DFT results

| Crystal | Space group | Case | Theory | Remark | Result |
|---|---|---|---|---|---|
| V2Ni2Ga | Cmmm | - | r²SCAN | - | stiffness coefficient c11 316 GPa; stiffness coefficient c12 135 GPa; stiffness coefficient c13 88.1 GPa; stiffness coefficient c22 344 GPa; stiffness coefficient c23 54.7 GPa; stiffness coefficient c33 297 GPa |
| Co2PtPd8 | C2/m | - | EAM (force field) | without LO-TO splitting | ω_max(Γ) 223 cm-1 |
| Li2NbVS4 | P-6m2 | - | PET-OMat-S (machine-learned potential) | - | formation energy -1.24 eV atom⁻¹ |
| BiSnSbO6 | P312 | Al on Sn's site | r²SCAN with HSE06 band edges | further charges may be stable | PL FWHM (300 K, electron capture, initial charge 0) 0.68 eV |